BaYMnS4 (P-1) was studied in r2SCAN meta-GGA (remark: Some of its fitted couplings may be false, so none of these values can be relied on), where its mean field temperature equals 145 K and its Curie Weiss temperature equals -72 K.

Within r2SCAN meta-GGA, YVH6 (C2/m) is found to have a largest atomic moment of 1.39 μB, a magnetisation of 0.00 T, a size of the spin polarisation at Fermi level of 0.00 % and a lead of parallel spins over the best other order of -43 meV per magnetic atom.

Within r2SCAN meta-GGA, Sr2Cu2ZrS5 (C2/m) (remark: may be too low, without LO-TO splitting) is found to have a highest phonon frequency of 341 cm-1.

Ir3In3B (P-62m) was studied in r²SCAN+rVV10, where its bulk modulus equals 181 GPa.

Within r²SCAN+rVV10, Tl6MnNbS8 (P-43m) is found to have an other spins edge below the valence band top of 1.52 eV and an other spins edge above the conduction band bottom of 0.75 eV.

MnGeI4 (C2/m) was studied in r²SCAN+U+rVV10, where its energy above hull equals 1 meV/atom, its density equals 5.05 g/cm³ and its formation energy with spin-orbit coupling equals -0.560 eV/atom.

C16H12F2N2O (P-1) was studied in HSE06 hybrid DFT, where its calculated band gap equals 2.89 eV.

Within r2SCAN meta-GGA, ZrPdCuZn (F-43m) is found to have a bulk modulus of 144 GPa.

BiScS3 (R3c) was studied in r2SCAN meta-GGA, where its mean Bader basin volume (Bi) equals 22.9 Å³, its mean Bader basin volume (Sc) equals 10.3 Å³ and its mean Bader basin volume (S) equals 29.0 Å³.

Within r²SCAN+SOC, Ti6AlSn (P-3m1) (2 + 2 superlattice) (remark: doubtful: it includes the strain energy of another functional's geometry) is found to have a formation energy of -0.32 eV per atom.

MnPa6Br15 (Im-3m) was studied in r²SCAN+U+rVV10, where its net magnetic moment equals 0.27 μB per atom.

Within r2SCAN meta-GGA, Ba2PtZn (Amm2) is found to have a wavelength (dip in reflectance) of 400 nm and a reflectance (dip in reflectance) of 36 %.